Calculated properties

Compound  Space group  Method  Result
ZrVB3  Cmcm  r2SCAN  interband part of Im ε(ω) at a photon energy of 3 eV 16; interband part of Im ε(ω) at a photon energy of 5 eV 10
Ag2Ca8Pd  C2/m  r2SCAN  interband part of Im ε(ω) at a photon energy of 0.5 eV 68; interband part of Im ε(ω) at a photon energy of 0.75 eV 39; interband part of Im ε(ω) at a photon energy of 1 eV 21; interband part of Im ε(ω) at a photon energy of 1.25 eV 15; interband part of Im ε(ω) at a photon energy of 1.5 eV 12; interband part of Im ε(ω) at a photon energy of 2 eV 6.4
Ni3Cu2Ga8  Cmmm  r2SCAN  interband part of Im ε(ω) at a photon energy of 0.5 eV 99; interband part of Im ε(ω) at a photon energy of 0.75 eV 61; interband part of Im ε(ω) at a photon energy of 1 eV 36; interband part of Im ε(ω) at a photon energy of 1.25 eV 22; interband part of Im ε(ω) at a photon energy of 1.5 eV 17; interband part of Im ε(ω) at a photon energy of 2 eV 15
GeNRu2Sr2  Immm  r2SCAN  interband part of Im ε(ω) at a photon energy of 3 eV 9.4; interband part of Im ε(ω) at a photon energy of 5 eV 4.4